Simulation summary

Bi2InNbO7 in Imma, No. 74 was studied in r2SCAN, where its conduction-band density-of-states effective mass equals 0.63 m_e, its NC (300 K) equals 1.3e+19 per cm³, its energy difference between the first and second conduction bands equals 0.25 eV, its mh* equals 2.8 m_e, its mh* (DOS) equals 3.8 m_e and its effective density of states at the valence band edge at 300 K equals 1.8e+20 per cm³. pyrochlore lead metastannate was studied in r2SCAN, where its number of 5p electrons per tin atom in filled states equals 0.9, its EF-referenced center of mass of the occupied Sn 5p partial DOS equals -3.48 eV, its number of 2p electrons per oxygen atom in filled states equals 5.0 and its EF-referenced center of mass of the occupied O 2p partial DOS equals -1.90 eV. Within r²SCAN+rVV10, P63/mmc Dy(10-11) on F-43m InSb(110) is found to have a shortest distance across the interface of 2.98 Å and an interface dipole potential of -0.99 eV. Within r2SCAN, Ba3AgPdO6 in R-3c, No. 167 is found to have a saturation magnetization of 0.066 T and a spin polarization ratio at the Fermi level of -95 %. BaSr2TeO6 in P2_1/c, No. 14 was studied in r²SCAN shifted to the HSE06 gap, where its RI (long-wavelength limit) equals 1.83, its ε_inf equals 3.35, its n at 589 nm equals 1.86, its birefringence in the long-wavelength limit equals 0.028, its 589 nm birefringence equals 0.030 and its Vd equals 46. Y8CuGa2 in C2/m was studied in r2SCAN, where its zz component of the Cu electric-field-gradient tensor in its principal axis system equals 0.77 ×10²¹ V/m², its EFG asymmetry (Cu) equals 0.69, its absolute value of eQV_zz/h at the copper nucleus equals 4.11 MHz, its highest-frequency Cu NQR line equals 2.21 MHz, its zz component of the Ga electric-field-gradient tensor in its principal axis system equals 3.13 ×10²¹ V/m² and its EFG asymmetry (Ga) equals 0.33. Within r2SCAN, La2TaPt4Ge3 in P-4m2, No. 115 is found to have an EFG asymmetry (La) of 0.99, an absolute value of eQV_zz/h at the lanthanum nucleus of 18.6 MHz and a highest-frequency La NQR line of 3.56 MHz. Within a dielectric-dependent hybrid with spin–orbit coupling, the La0.5Bi0.5InO3–lead hafnate heterointerface, (001) orientation, at the in-plane lattice constant of PbHfO3 is found to have a band offset VBM(La0.5Bi0.5InO3) − VBM(PbHfO3) of -0.153 eV, a calculated energy gap of La0.5Bi0.5InO3 of 3.988 eV and a calculated energy gap of PbHfO3 of 3.484 eV.